r2SCAN, with independent particles gives Pr3Mg2Ga9 (Immm) a film's extinction coefficient k at 248 nm of 2.83 and a film's refractive index n at 248 nm of 1.13.
r2SCAN+D4 with the gap of HSE06, with independent particles gives rhombohedral Sb2Te3 (R-3m) a film's extinction coefficient k at 248 nm of 1.99 and a film's refractive index n at 248 nm of 0.68.